| Formula | Symmetry | Case | Functional | Remark | Result |
|---|---|---|---|---|---|
| Zr2CoNi | P21/m | - | PET-OMat-S (machine-learned potential) | without LO-TO splitting | highest-frequency Γ mode without LO–TO splitting 212 cm⁻¹ |
| I4/mmm MoSi2(001) on Fm-3m BaTe(100) | - | - | r2SCAN+rVV10 | this method failed a lab check: work of separation | work per unit area to separate the interface into two free surfaces 0.85 J/m² |
| ScPuF6 | Fm-3m | - | r2SCAN+U | - | average Bader charge of Sc 2.28 e; average Bader charge of Pu 2.39 e; average Bader charge of F -0.78 e |
| Ba3PbBr8 | I4/mmm | - | r2SCAN+rVV10 | - | EFG Vzz (Pb) 0.05 ×10²¹ V/m²; electric field gradient asymmetry η at the lead nucleus 0.00; EFG Vzz (Br) 6.26 ×10²¹ V/m²; electric field gradient asymmetry η at the bromine nucleus 0.06; magnitude of the Br quadrupole coupling constant 46.8 MHz; highest Br NQR frequency 23.4 MHz |
| WCrB | Pnma | - | r²SCAN | - | interband contribution to ε2 at 0.5 eV 129; interband contribution to ε2 at 0.75 eV 66; interband contribution to ε2 at 1 eV 42; interband contribution to ε2 at 1.25 eV 32; interband contribution to ε2 at 1.5 eV 25; interband contribution to ε2 at 2 eV 21 |
| Cd3Zn4SSe6 | Cm | uniaxial [010] strain of +0.75% | HSE | - | a 13.73 Å; unit-cell edge length b 4.144 Å; c-axis length 12.38 Å; crystal density 5.231 g/cm³; average nearest-neighbour interatomic distance 2.487 Å; minimum distance from Se to its nearest neighbors 2.456 Å |
| (102) chalcopyrite CuGaS2 surface | I-42d | outermost layer CuGaS2, subsurface CuGaS2 | r²SCAN | - | specific surface energy 0.62 J/m² |
| amorphous Nb2O5-TiO2-ZrO2 (40.8 mol% Nb2O5 and 14.1 mol% ZrO2, balance TiO2) | - | - | r2SCAN with HSE06's shift | a learned potential made the glass | calculated Tauc gap 4.117 eV; refractive index n at λ = 633 nm 2.281 |
| Tl2PdSe2 | Pbam | - | r2SCAN + SOC | The undoped crystal's own electrons and holes change the coefficient by 10 μV/K or more up to 10²⁰ per cm³ at 300 K, up to 10²⁰ at 600 K and up to 10²¹ at 900 K, and the second set's often at heavier doping and lower temperature too. Those values, of which some even have their sign reversed, hang on the overlap, and on giving electrons and holes the same relaxation time. r2SCAN can close a real gap. HSE06 gives these bands a gap of 0.11 eV | undoped a-axis Seebeck coefficient at 300 K -110 uV/K; undoped a-axis Seebeck coefficient at 600 K -136 uV/K; undoped a-axis Seebeck coefficient at 900 K -104 uV/K; intrinsic Seebeck coefficient along the b axis at 300 K 8 uV/K; intrinsic Seebeck coefficient along the b axis at 600 K 12 uV/K; intrinsic Seebeck coefficient along the b axis at 900 K 17 uV/K |
| Mg6Pt5Zn | P2/m | - | r²SCAN | - | EFG Vzz (Zn) -4.55 ×10²¹ V/m²; electric field gradient asymmetry η at the zinc nucleus 0.83; magnitude of the Zn quadrupole coupling constant 13.4 MHz; highest Zn NQR frequency 3.65 MHz |
| TaIr2In | I4/mmm | - | OFR2 | - | ΔHf -0.42 eV atom⁻¹ |
| NaMo3O8 | C2/m | - | r2SCAN+U shifted to the HSE06 gap | - | long-wavelength refractive index 2.13; clamped-ion dielectric permittivity ε(∞) 4.55; n at 589 nm 2.32; static electronic birefringence 0.049; birefringence value (Δn) at λ = 589 nm 0.164; direct-transition absorption onset at α = 1 × 10⁴ cm⁻¹ 2.60 eV |